crystal; symmetry; functional; average volume per atom [A^3/atom]
HgSbSe; R-3m, #166; r²SCAN+D4; 30.0